Simulation summary

According to r²SCAN, Sb₂O₅ (#43) (biaxial ε∥ = -2%, (001) plane) has a minimum optical phonon frequency ω_min at the Γ point (imaginary modes negative) of 82.83 cm^-1, an ε∞ (isotropic average) of 3.849 and a static refractive index n(0) averaged over directions of 1.962. When unstrained Sb2O5 (phase not stated) is measured, the refractive index is 2 (mean index).
According to r²SCAN, Sr₂CoZnO₂Se₂ (#156) (-1% uniaxial strain parallel to [112̄0]) (remark: not the ground state; without LO-TO splitting) has a highest optical phonon frequency at Γ of 631 cm^-1.
According to r²SCAN, ZrTiCSe (#164) has a Zr 4d orbital occupancy per atom of 3.0, a band center ε_4d − EF of occupied Zr states of -3.53 eV, a Ti 3d orbital occupancy per atom of 2.8, a band center ε_3d − EF of occupied Ti states of -2.74 eV, a C 2p orbital occupancy per atom of 3.4 and a band center ε_2p − EF of occupied C states of -3.45 eV.
At the r2SCAN+rVV10 level, the tantalum selenide Ta₅Se₂ (#139) shows a formation enthalpy of -0.47 eV per atom.
According to r2SCAN+rVV10, F-43m InP(110) on I-42d CuAlSe2(101) has an interface separation energy of 0.87 J/m², a shortest interatomic distance across the interface of 2.17 angstrom and an interface dipole Δ of -0.11 eV.
At the r2SCAN+rVV10 level, BaRh₄Bi₁₂ intermetallic (#204) shows an unscreened intraband plasma energy of 2.25 eV, a lowest plasmon excitation energy of 13.11 eV, a −Re(ε)/Im(ε) at a wavelength of 633 nm of 0.01, a total solar absorptance of an opaque surface of 40 %, a VLT (10 nm film) of 15 % and an average imaginary part of the interband relative permittivity (800–2500 nm) of 33.
According to r2SCAN+rVV10, the strontium silver palladium chloride SrAg₂PdCl₆ (#1) has a splitting of the top two valence bands of 0.09 eV.
At the HSE06 level, C₁₀H₈CdCl₂I₂N₂ (#14) shows a calculated band gap of 3.56 eV.
At the r²SCAN level, the scandium copper oxide Sc₄Cu₂O (#139) shows a bulk modulus B0 of 97 GPa.
At the r²SCAN level, CaSeO3 (Pnma) shows an electron effective mass mn* (density of states) of 4.1 m_0, a conduction-band effective DOS at room temperature of 2.1e+20 cm^-3, a gap to the next-higher conduction band of 0.00 eV, an effective hole mass of 1.9 m_0, a density of states effective mass of holes of 2.2 m_0 and a valence-band effective DOS at room temperature of 8.2e+19 cm^-3.
At the r2SCAN+rVV10 with HSE06 band edges level, the MoO₃ (100)/Bi₂Te₂Se (0001) interface shows a valence band offset ΔEv (positive if lower in Bi₂Te₂Se) of -2.40 eV and a conduction band offset ΔEc (positive if lower in Bi₂Te₂Se) of 0.505 eV.
According to r²SCAN, Zr₄CoBi intermetallic (#11) has an electronic density of states N(EF) with SO coupling of 0.81 per eV per atom.
At the r²SCAN level, TiIr intermetallic (#38) shows a reflectance at a wavelength of 450 nm of 53 %, a reflectance at a wavelength of 550 nm of 54 %, a reflectance at a wavelength of 633 nm of 54 % and a reflectance at a wavelength of 650 nm of 55 %.
At the r2SCAN+U+rVV10 shifted to the HSE06 gap level, the potassium thallium vanadium bromide K₃Tl₃VBr₈ (#166) shows a direct-transition absorption onset at α = 1 × 10⁴ cm⁻¹ of 4.66 eV, a calculated absorption onset relative to the band gap of 1.13 eV, a direct-transition absorption onset at α = 10 × 10⁴ cm⁻¹ of 5.53 eV, an absorption coefficient at 589 nm from direct transitions of 0.00 per μm and an ideal solar cell efficiency for a 0.5 μm thick absorber with direct absorption only of 0.2 %.
At the r²SCAN level, PbFeIO₆ (#149) shows a VB1–VB2 splitting in the spin channel of the VBM of 0.00 eV.
According to N12, RbB₂NbO₆ (#148) has a formation enthalpy of -2.55 eV per atom.
At the HSE06 + spin-orbit coupling level, electrons in Mg3[BPO4(OH)3]2·6H2O (P-1) shows a largest ratio of power factor to scattering time at room temperature of 3.0 ×10¹⁰ W/(m K² s), a largest ratio of power factor to scattering time at 600 K of 8.3 ×10¹⁰ W/(m K² s) and a largest ratio of power factor to scattering time at 900 K of 14 ×10¹⁰ W/(m K² s).
At the r²SCAN level, the barium silver selenide BaAg₄Se₃ (#63) shows a r2SCAN band gap before spin-orbit correction of 0.44 eV.
According to r2SCAN+rVV10, the strontium calcium bismuth fluoride Sr₂Ca₄Bi₃F₂ (#139) has an unscreened intraband plasma energy of 1.78 eV, a lowest bare plasma energy over all polarisations of 0.72 eV, a lowest plasmon excitation energy of 8.76 eV, a total solar absorptance of an opaque surface of 72 %, a VLT (10 nm film) of 58 % and a width of the hyperbolic frequency range of 0.00 eV.
According to r²SCAN, the scandium molybdenum aluminum carbide Sc₂Mo₄Al₃C₃ (#63) has a mean Bader charge on scandium atoms of 1.59 e, a mean Bader charge on molybdenum atoms of 0.35 e, a mean Bader charge on aluminum atoms of 0.06 e and a mean Bader charge on carbon atoms of -1.59 e.
According to r²SCAN, Sc₃GeC (#221) has a perceptual lightness L* of 72, a redness (a*) of 0.00, a CIELAB b* of 3 and a C* value in CIELAB color space of 3.
At the r²SCAN level, ThPtGa (P-62m) (remark: metallic, and in good metals electrons carry most of the heat) shows a κe (Wiedemann–Franz, 300 K) of 17 W/mK, a Pugh's ductility index (B/G) of 2.62, a longitudinal wave velocity of 3.88 km/s, a shear sound velocity of 1.95 km/s, a vm of 2.19 km/s, a TD of 235 K and an amorphous limit of the lattice thermal conductivity of 0.56 W/mK.
At the PBEsol+D3(BJ) level, the silver cadmium indium selenide AgCd₂InSe₄ (#121) (remark: doubtful: the gap is so narrow that the bands may be crossed or inverted) shows a calculated direct band gap of 0.105 eV.
At the r²SCAN level, Zr2NiN (Cmcm) shows a perceptual lightness L* of 78, a redness (a*) of 1, a CIELAB b* of 4 and a C* value in CIELAB color space of 4.